ZnGa2Te3Se [P1, triclinic] by r2SCAN+rVV10 (remark: without LO-TO splitting) → highest Γ-point phonon frequency 231 cm-1